[r²SCAN+D3(BJ)] beta-TiBr3 (No. 193), P = 3 GPa (remark: doubtful: the k-mesh, or the interpolation on it, may be too coarse): magnetic moment = 0.04 μB/atom
[r2SCAN] tetragonal Ni3RhAl4 (No. 123): magnetic moment = 0.00 μB/atom